Calculated properties

CdAg2IBr3 [P1] by r2SCAN+rVV10 => hole mass (at 19° from c) 0.57 m_e, hole mass (at 22° from the normal to the bc plane) 2.3 m_e, hole mass (at 22° from [1−10]) 3.6 m_e
CaIn2As2O7 [R32] by r²SCAN => hole mass (in the ab plane) 3.8 m_e, hole mass (along c) 2.6 m_e
Bi2ZnTiO6 [P4mm] by r2SCAN+rVV10 => hole mass (in the ab plane) 0.83 m_e
Cu3RbO2 [P-3m1] by r²SCAN => hole mass (in the ab plane) 0.78 m_e, hole mass (along c) 11 m_e
KTl2PaF8 [I-4m2] by r²SCAN => hole mass (in the ab plane) 3.1 m_e
C13H16N4O2 [P-1] by r2SCAN+rVV10 => hole mass (at 9° from the normal to the ab plane) 25 m_e, hole mass (at 9° from b) 33 m_e
Cu2TcCl6 [R-3] by r2SCAN+rVV10 => hole mass (in the ab plane) 7.0 m_e, hole mass (along c) 28 m_e
K2NaAsCl6 [R-3] by r2SCAN+rVV10 => hole mass (in the ab plane) 10 m_e, hole mass (along c) 1.9 m_e
CrHg3O2F6 [C2/m] by r2SCAN+U+rVV10 => hole mass (at 18° from [101]) 2.0 m_e, hole mass (along b) 7.7 m_e
Nb2Pd3Se8 [Pbam] by r²SCAN => hole mass (along b) 1.3 m_e, hole mass (along c) 1.8 m_e, hole mass (along a) 1.9 m_e
Na2SmAcTe4 [P2/m] by r2SCAN+rVV10 => hole mass (normal to the bc plane) 0.54 m_e, hole mass (along c) 1.5 m_e, hole mass (along b) 1.5 m_e
dilanthanum trisulfide (La2S3) [P2_1/m] by r2SCAN+rVV10 => hole mass (at 5° from [10−1]) 0.50 m_e, hole mass (along b) 1.6 m_e, hole mass (at 6° from [101]) 2.3 m_e
NpIBrF [R3m] by r2SCAN+rVV10 => hole mass (in the ab plane) 34 m_e, hole mass (along c) 39 m_e
BaCuAmO2(BO3) [P4bm] by r²SCAN => hole mass (in the ab plane) 14 m_e
FeCu3Tl2Te4 [C222] by r2SCAN+rVV10 => hole mass (along a) 0.61 m_e, hole mass (along c) 0.85 m_e, hole mass (along b) 1.1 m_e
C6H12CaMnO12 [C2/c] by r2SCAN+U+rVV10 => hole mass (at 8° from [101]) 9.4 m_e
KBa4B3O9 [Ama2] by r²SCAN => hole mass (along b) 7.3 m_e, hole mass (along c) 9.1 m_e, hole mass (along a) 10 m_e
BiNiF5 [C2/c] by r2SCAN+U => hole mass (at 7° from the normal to the bc plane) 1.9 m_e, hole mass (at 7° from c) 3.2 m_e, hole mass (along b) 3.7 m_e
V2MgO4 [P1] by r2SCAN+U => hole mass (at 5° from the normal to the bc plane) 5.4 m_e, hole mass (at 5° from b) 10 m_e
La3N2Br3 [Cmcm] by r2SCAN+rVV10 => hole mass (along a) 1.1 m_e, hole mass (along c) 8.2 m_e
RbMn(CO3)2 [P-1] by r2SCAN+U => hole mass (at 15° from [110]) 6.2 m_e, hole mass (at 14° from a) 15 m_e
Rb3TiOF5 [I4mm] by r²SCAN => hole mass (in the ab plane) 19 m_e, hole mass (along c) 6.9 m_e
Ag2HgGeSe3S [Cm] by r2SCAN+rVV10 => hole mass (along b) 0.26 m_e, hole mass (at 3° from the normal to the ab plane) 0.77 m_e, hole mass (at 3° from a) 2.6 m_e
BaKBP2O8 [Cc] by r²SCAN => hole mass (along b) 26 m_e